| crystal | symmetry | functional | remark | net magnetic moment [μB per formula unit] |
|---|---|---|---|---|
| Nb₂S | P4/mmm | rev-vdW-DF2 | - | 0.00 |
| LiRu₃Ti₂ | P-3m1 | r2SCAN meta-GGA | - | 0.00 |
| FeO₅Sr₄ | Pmn2₁ | r²SCAN+U | - | 0.00 |
| AlFe₂V | Fm-3m | r2SCAN meta-GGA | - | 0.00 |
| ClLiS₄ | C2 | r²SCAN+rVV10 | - | 0.00 |
| KNdO2 | R-3m | PBEsol+SOC | other calculations of this phase find no net moment | 2.96 |
| Fe3Al | Fm-3m | MS2 | in its own antiferromagnetic order | 0.00 |
| C₂N₂NiS₂ | P-1 | MS1 | - | 0.00 |
| Po₃Sr | C2/m | r2SCAN meta-GGA | - | 0.00 |
| N₂VW | P4/mmm | DFT (PBE) | another spin order may be lower | 0.83 |
| Al₃₁As₁₆Bi₂Sb₁₅ | P1 | HSEsol | - | 0.00 |
| CaCo₃O₁₃P₃ | P2₁/m | r²SCANh | - | 0.00 |